{"compound": "MoSe₈W₃ (0001)", "space_group": "P-6m2, no. 187", "system": "top layer Se, then W, Se, Se, W, Se, Se and Mo, from the bulk band edges", "method": "r2SCAN+rVV10", "surface ionization potential [eV]": 5.0}
{"compound": "Cd₃Te₄Zn (110)", "space_group": "P-43m, no. 215", "system": "top layer Te, then 2 Cd, from the bulk band edges", "method": "r2SCAN+rVV10", "surface ionization potential [eV]": 5.5}
{"compound": "wurtzstannite CdCu₂GeS₄ (120)", "system": "top layer Ge, then CuS, from the bulk band edges", "method": "HSE06", "surface ionization potential [eV]": 5.8}
{"compound": "CdKO₂Rb (100)", "space_group": "I4mm, no. 107", "system": "d_slab = 8.0 Å", "method": "PBEsol", "surface ionization potential [eV]": 2.9}
{"compound": "B₂O₆Sr₃ (01-12)", "space_group": "R-3c, no. 167", "system": "top layer O, then Sr, from the bulk band edges", "method": "HSE06", "surface ionization potential [eV]": 6.1}
{"compound": "MgF2", "space_group": "Pbcn", "system": "(110) surface, ending in F over Mg, from the bulk band edges", "method": "r2SCAN", "surface ionization potential [eV]": 9.2}
{"compound": "Mg₂O₄Pd (010)", "space_group": "Cmmm, no. 65", "system": "top layer PdO₂, then O, from the bulk band edges", "method": "r2SCAN", "surface ionization potential [eV]": 7.0}
{"compound": "C₂H₁₀CdCl₄N₂ (010)", "space_group": "P2₁/c, no. 14", "system": "top layer HCl, then H, from the bulk band edges", "method": "HSE06", "surface ionization potential [eV]": 7.5}
{"compound": "Hg₂Te₃Zn (010)", "space_group": "Cc, no. 9", "system": "top layer HgZnTe, then Te, from the bulk band edges", "method": "HSE06", "surface ionization potential [eV]": 5.4}
{"compound": "BaF₄Mn (100)", "space_group": "Cmc2₁, no. 36", "system": "top layer a half-occupied layer of BaF4Mn, then BaF4Mn, from the bulk band edges", "method": "r2SCAN+U", "surface ionization potential [eV]": 4.7}
{"compound": "CsLiS₂Zn (001)", "space_group": "I-4m2, no. 119", "method": "r2SCAN+rVV10", "surface ionization potential [eV]": 2.6}
{"compound": "pseudobrookite-type Ga₂O₅Ti (001)", "system": "top layer Ga, then O, from the bulk band edges", "method": "r2SCAN", "surface ionization potential [eV]": 6.8}
{"compound": "Tl4Ta2S11", "space_group": "P-1", "system": "(110) surface, ending in TlS3 over Tl, from the bulk band edges", "method": "r2SCAN+rVV10", "surface ionization potential [eV]": 5.1}
{"compound": "Ca₂HfO₄ (100)", "space_group": "P4₂/ncm, no. 138", "method": "r2SCAN", "surface ionization potential [eV]": 6.0}
{"compound": "schiavinatoite (BNbO₄)", "system": "(110) facet, top layer 2 O, then NbB, from the bulk band edges", "method": "HSE06", "surface ionization potential [eV]": 9.2}
{"compound": "Zn2BeS3", "space_group": "Cc", "system": "(010) surface", "method": "r2SCAN+rVV10", "surface ionization potential [eV]": 6.3}
{"compound": "BaNb₄O₁₂Sr (211)", "space_group": "P4/mmm, no. 123", "system": "top layer a half-occupied layer of O, then 2 Nb, from the bulk band edges", "method": "r2SCAN", "surface ionization potential [eV]": 6.7}
{"compound": "BSe", "system": "sheet, two layers, turned 180°, Se over B", "method": "HSE06+D3", "ionization potential [eV]": 6.0}
{"compound": "ilmenite-type MgO₃Si (0001)", "method": "r2SCAN", "surface ionization potential [eV]": 5.2}
{"compound": "HgS₂Zn (010)", "space_group": "Cm, no. 8", "system": "d_slab = 7.9 Å", "method": "HISS", "surface ionization potential [eV]": 6.8}
{"compound": "F₃KSn (10-11)", "space_group": "R-3, no. 148", "system": "d_slab = 5.3 Å", "method": "HISS", "surface ionization potential [eV]": 6.3}
{"compound": "As₂K₃LaO₈ (100)", "space_group": "P2₁, no. 4", "system": "top layer K, then O, from the bulk band edges", "method": "r2SCAN", "surface ionization potential [eV]": 5.3}
{"compound": "SbSeCl", "space_group": "P21/m", "system": "sheet, 2 layers", "method": "PBEsol+D3(BJ)", "surface ionization potential [eV]": 6.0}
{"compound": "Mg2CdS3", "space_group": "Fdd2", "system": "(010) surface, ending in MgCdS2 over S, from the bulk band edges", "method": "r2SCAN", "surface ionization potential [eV]": 6.7}
{"compound": "Ba₂O₆SrW (101)", "space_group": "I4/m, no. 87", "system": "top layer a half-occupied layer of Sr, then O, from the bulk band edges", "method": "r2SCAN", "surface ionization potential [eV]": 3.3}
{"compound": "Ta2O5", "space_group": "C2/m", "system": "(010) surface, ending in Ta2O5 over Ta2O5, from the bulk band edges", "method": "r2SCAN", "surface ionization potential [eV]": 7.0}
{"compound": "Be2Sn2As3P", "space_group": "C2", "system": "(100) surface, ending in half a plane of As over BeSn, from the bulk band edges", "method": "r2SCAN", "surface ionization potential [eV]": 5.2}
{"compound": "Ag₂Nb₄O₁₁ (01-12)", "space_group": "R-3c, no. 167", "system": "top layer 0.5 O (out of AgO), then a half-occupied layer of NbO, AgO₀.₅ (out of AgO) and O, from the bulk band edges", "method": "HSE06", "surface ionization potential [eV]": 8.7}
{"compound": "Al₂FeLiO₆ (010)", "space_group": "C2/m, no. 12", "system": "d_slab = 16.8 Å", "method": "HISS", "remark": "not the ground state", "surface ionization potential [eV]": 7.9}
{"compound": "Ca4MgSe5", "space_group": "R-3m", "system": "(10-110) surface, ending in Ca4MgSe5 over Ca4MgSe5, from the bulk band edges", "method": "HSE06", "surface ionization potential [eV]": 5.2}
{"compound": "BaGeHgTe₄ (110)", "space_group": "Ama2, no. 40", "method": "r2SCAN", "surface ionization potential [eV]": 5.3}
{"compound": "B₂BaMg₂O₆ (010)", "space_group": "P-1, no. 2", "system": "top layer O, then O and MgB, from the bulk band edges", "method": "r2SCAN", "surface ionization potential [eV]": 6.0}